Na$_{6}$Ni$_{3}$O$_{10}$ (No. 12) / DFT-r2SCAN / total spin moment: 2.00 μB per formula unit
MnMoBO$_{4}$ (No. 62) / r2SCAN+U / net magnetic moment: 0.00 μB/formula unit
MnPa2S5 (Pbam) / DFT-r2SCAN / total magnetic moment: 0.00 μB/formula unit
Nb$_{3}$Te$_{2}$ (No. 139) / r2SCAN+rVV10 / net moment per formula unit: 0.00 μB
RbLuHf$_{2}$O$_{6}$ (No. 26) / r2SCAN+rVV10 / total spin moment: 0.00 μB per formula unit
Rb$_{2}$MgH$_{4}$ (No. 62) / DFT-r2SCAN / net moment per formula unit: 0.00 μB
Na2Mn3O7 (P-1) / r2SCAN+U / magnetic moment: 9.0 μB/formula unit
double perovskite Ca$_{3}$TeO$_{6}$ / DFT-PBE / net moment: 0.00 μB/formula unit
KCu$_{2}$Se$_{2}$ (No. 139) / rev-vdW-DF2 / magnetic moment: 0.00 μB/formula unit
ScFeGe (No. 139) / DFT-r2SCAN / net magnetic moment: 0.00 μB per formula unit
Sc$_{2}$Se$_{3}$ (No. 70) / r2SCAN+rVV10 / total spin moment: 0.00 μB/formula unit
In$_{5}$Ta$_{8}$N$_{10}$ (No. 85) / DFT-r2SCAN / total magnetic moment: 0.00 μB per formula unit
Pb$_{2}$(C$_{2}$O$_{4}$)F$_{2}$ (No. 12) / r2SCAN+rVV10 / net magnetic moment: 0.00 μB per formula unit
LiAl$_{2}$PN$_{4}$ (No. 31) / r2SCAN+rVV10 / total magnetic moment: 0.00 μB/formula unit
FeO(OH) (No. 8) / r2SCAN+U+rVV10 / magnetic moment per formula unit: 0.00 μB
Rb2SbCl6 (P4/mmm) / r2SCAN+D3 / magnetic moment: 0.00 μB per formula unit
Cu$_{2}$CoSnS$_{4}$ (No. 121) / r2SCAN+rVV10 (remark: not the ground state) / magnetic moment: 3.00 μB per formula unit
Sc$_{15}$IrGe$_{32}$ (No. 8) / DFT-r2SCAN / total magnetic moment: 0.00 μB/formula unit
Ce2PI2 (P-3m1) / r2SCAN+rVV10 / net magnetic moment: 2.21 μB per formula unit
Sr$_{2}$OsZnO$_{6}$ (No. 12) / DFT-HSE06 (remark: another spin order may be lower) / net magnetic moment: 2.0 μB/formula unit
HfZr$_{3}$Fe$_{8}$ (No. 160) / DFT-r2SCAN / net magnetic moment: 14.36 μB per formula unit
Tl$_{2}$MnSnTe$_{4}$ (No. 121) / DFT-HSE06 (remark: not the ground state) / net moment per formula unit: 5.00 μB
BaSrCa5Bi2SiO6 (Fmm2) / DFT-r2SCAN / total magnetic moment: 0.00 μB/formula unit
InSeCl (No. 14) / r2SCAN+rVV10 / total magnetic moment: 0.00 μB per formula unit